Calculations on lithium metagermanate (Li2GeO3) [Cmc21] with r2SCAN meta-GGA yield a largest phonon frequency in the Brillouin zone of 903 cm-1, a highest long-wavelength LO phonon frequency ωLO of 903 cm-1, a phonon band center of 421 cm-1, an equivalent Debye temperature for the first phonon frequency moment of 808 K, a largest phonon band gap of 67 cm-1 and a zero-point energy (ZPE) of 78.3 meV per atom. Calculations on O5 Y2 Zr1 [Pnma] with r2SCAN meta-GGA yield a largest phonon frequency in the Brillouin zone of 674 cm-1, a highest long-wavelength LO phonon frequency ωLO of 674 cm-1, a phonon band center of 342 cm-1, an equivalent Debye temperature for the first phonon frequency moment of 656 K, a largest phonon band gap of 0 cm-1 and a zero-point energy (ZPE) of 63.6 meV per atom. With r2SCAN meta-GGA, we obtain for Cu1 Gd1 S2 [P21/c] a largest phonon frequency in the Brillouin zone of 320 cm-1, a highest long-wavelength LO phonon frequency ωLO of 320 cm-1, a phonon band center of 177 cm-1, an equivalent Debye temperature for the first phonon frequency moment of 340 K, a largest phonon band gap of 19 cm-1 and a zero-point energy (ZPE) of 32.9 meV per atom. Calculations on C8H6O6Pb [P-1] with r2SCAN+rVV10 yield a largest phonon frequency in the Brillouin zone of 3388 cm-1, a highest long-wavelength LO phonon frequency ωLO of 3388 cm-1, a phonon band center of 961 cm-1, an equivalent Debye temperature for the first phonon frequency moment of 1844 K, a largest phonon band gap of 1291 cm-1 and a zero-point energy (ZPE) of 178.8 meV per atom. Calculations on CuMnCr4Se8 [F-43m] with r2SCAN meta-GGA yield a largest phonon frequency in the Brillouin zone of 275 cm-1, a phonon band center of 171 cm-1, an equivalent Debye temperature for the first phonon frequency moment of 328 K, a largest phonon band gap of 8 cm-1, a zero-point energy (ZPE) of 31.8 meV per atom and a constant-volume specific heat capacity at 298 K of 0.342 J/(g K). Calculations on Be1 Hg1 Te2 [I-42d] with r2SCAN+rVV10 yield a largest phonon frequency in the Brillouin zone of 458 cm-1, a phonon band center of 177 cm-1, an equivalent Debye temperature for the first phonon frequency moment of 340 K, a largest phonon band gap of 242 cm-1, a zero-point energy (ZPE) of 33.0 meV per atom and a constant-volume specific heat capacity at 298 K of 0.196 J/(g K). Calculations on Ag1 Co2 F8 Mg1 [Amm2] with r2SCAN+U (remark: may be too low, without LO-TO splitting) yield a largest phonon frequency in the Brillouin zone of 532 cm-1. With r2SCAN meta-GGA, we obtain for Zn4Ta2O9 [P-3c1] a largest phonon frequency in the Brillouin zone of 815 cm-1, a phonon band center of 334 cm-1, an equivalent Debye temperature for the first phonon frequency moment of 640 K, a largest phonon band gap of 0 cm-1, a zero-point energy (ZPE) of 62.1 meV per atom and a constant-volume specific heat capacity at 298 K of 0.383 J/(g K). With r2SCAN meta-GGA, we obtain for NiAs-type PtSn a largest phonon frequency in the Brillouin zone of 201 cm-1, a phonon band center of 116 cm-1, an equivalent Debye temperature for the first phonon frequency moment of 223 K, a largest phonon band gap of 0 cm-1, a zero-point energy (ZPE) of 21.6 meV per atom and a constant-volume specific heat capacity at 298 K of 0.154 J/(g K). With r2SCAN meta-GGA, we obtain for Ag2 Mg1 S4 Sn1 [I-4] a largest phonon frequency in the Brillouin zone of 384 cm-1, a highest long-wavelength LO phonon frequency ωLO of 384 cm-1, a phonon band center of 187 cm-1, an equivalent Debye temperature for the first phonon frequency moment of 359 K, a largest phonon band gap of 28 cm-1 and a zero-point energy (ZPE) of 34.8 meV per atom. With r2SCAN meta-GGA, we obtain for 2H-Ge0.5Si0.5 a largest phonon frequency in the Brillouin zone of 413 cm-1, a phonon band center of 264 cm-1, an equivalent Debye temperature for the first phonon frequency moment of 506 K, a largest phonon band gap of 98 cm-1, a zero-point energy (ZPE) of 49.0 meV per atom and a constant-volume specific heat capacity at 298 K of 0.424 J/(g K). With r2SCAN meta-GGA, we obtain for ordered Mg0.5Cd0.5PuO4 [Cmmm] a largest phonon frequency in the Brillouin zone of 769 cm-1, a highest long-wavelength LO phonon frequency ωLO of 768 cm-1, a phonon band center of 314 cm-1, an equivalent Debye temperature for the first phonon frequency moment of 603 K, a largest phonon band gap of 0 cm-1 and a zero-point energy (ZPE) of 58.5 meV per atom. With r2SCAN meta-GGA, we obtain for B2 RuGa [Pm-3m] a largest phonon frequency in the Brillouin zone of 260 cm-1, a phonon band center of 167 cm-1, an equivalent Debye temperature for the first phonon frequency moment of 320 K, a largest phonon band gap of 0 cm-1, a zero-point energy (ZPE) of 31.1 meV per atom and a constant-volume specific heat capacity at 298 K of 0.275 J/(g K). Calculations on Al2 Ge1 N4 Zn1 [I-42m] with r2SCAN meta-GGA yield a largest phonon frequency in the Brillouin zone of 858 cm-1, a highest long-wavelength LO phonon frequency ωLO of 858 cm-1, a phonon band center of 475 cm-1, an equivalent Debye temperature for the first phonon frequency moment of 911 K, a largest phonon band gap of 33 cm-1 and a zero-point energy (ZPE) of 88.3 meV per atom. With r2SCAN meta-GGA, we obtain for Cs1 K2 O8 P2 Yb1 [P-3m1] a largest phonon frequency in the Brillouin zone of 1162 cm-1, a highest long-wavelength LO phonon frequency ωLO of 1162 cm-1, a phonon band center of 391 cm-1, an equivalent Debye temperature for the first phonon frequency moment of 750 K, a largest phonon band gap of 376 cm-1 and a zero-point energy (ZPE) of 72.7 meV per atom. With r2SCAN meta-GGA, we obtain for Ag1 S1 Sc1 Se1 [Cm] a largest phonon frequency in the Brillouin zone of 344 cm-1, a highest long-wavelength LO phonon frequency ωLO of 344 cm-1, a phonon band center of 156 cm-1, an equivalent Debye temperature for the first phonon frequency moment of 299 K, a largest phonon band gap of 0 cm-1 and a zero-point energy (ZPE) of 29.0 meV per atom. With r2SCAN meta-GGA, we obtain for PrAl3(BO3)4 [C2/c] a largest phonon frequency in the Brillouin zone of 1488 cm-1, a highest long-wavelength LO phonon frequency ωLO of 1488 cm-1, a phonon band center of 579 cm-1, an equivalent Debye temperature for the first phonon frequency moment of 1111 K, a largest phonon band gap of 164 cm-1 and a zero-point energy (ZPE) of 107.8 meV per atom. Calculations on NaNd(SO4)2 [P-1] with r2SCAN meta-GGA yield a largest phonon frequency in the Brillouin zone of 1248 cm-1, a highest long-wavelength LO phonon frequency ωLO of 1248 cm-1, a phonon band center of 479 cm-1, an equivalent Debye temperature for the first phonon frequency moment of 918 K, a largest phonon band gap of 303 cm-1 and a zero-point energy (ZPE) of 89.0 meV per atom. Calculations on La1 Mg1 Sn2 [I-42m] with r2SCAN meta-GGA (remark: may be too low, without LO-TO splitting) yield a largest phonon frequency in the Brillouin zone of 215 cm-1. With r2SCAN meta-GGA, we obtain for As2 Ca1 O8 Zr1 [I-4m2] a largest phonon frequency in the Brillouin zone of 960 cm-1, a highest long-wavelength LO phonon frequency ωLO of 955 cm-1, a phonon band center of 405 cm-1, an equivalent Debye temperature for the first phonon frequency moment of 778 K, a largest phonon band gap of 213 cm-1 and a zero-point energy (ZPE) of 75.4 meV per atom. With r2SCAN+U, we obtain for Sr3V2O6 [P-1] a largest phonon frequency in the Brillouin zone of 633 cm-1, a phonon band center of 300 cm-1, an equivalent Debye temperature for the first phonon frequency moment of 576 K, a largest phonon band gap of 7 cm-1, a zero-point energy (ZPE) of 55.9 meV per atom and a constant-volume specific heat capacity at 298 K of 0.489 J/(g K). Calculations on Mg3 Nb2 O8 [Cmce] with r2SCAN meta-GGA yield a largest phonon frequency in the Brillouin zone of 891 cm-1, a highest long-wavelength LO phonon frequency ωLO of 891 cm-1, a phonon band center of 393 cm-1, an equivalent Debye temperature for the first phonon frequency moment of 753 K, a largest phonon band gap of 122 cm-1 and a zero-point energy (ZPE) of 73.0 meV per atom. With r2SCAN meta-GGA, we obtain for B6 Mg4 O12 Se1 [I-43m] a largest phonon frequency in the Brillouin zone of 1163 cm-1, a highest long-wavelength LO phonon frequency ωLO of 1145 cm-1, a phonon band center of 585 cm-1, an equivalent Debye temperature for the first phonon frequency moment of 1123 K, a largest phonon band gap of 27 cm-1 and a zero-point energy (ZPE) of 108.9 meV per atom. Calculations on O14 Rb3 V5 [P31m] with r2SCAN meta-GGA yield a largest phonon frequency in the Brillouin zone of 1056 cm-1, a highest long-wavelength LO phonon frequency ωLO of 1055 cm-1, a phonon band center of 367 cm-1, an equivalent Debye temperature for the first phonon frequency moment of 705 K, a largest phonon band gap of 115 cm-1 and a zero-point energy (ZPE) of 68.3 meV per atom.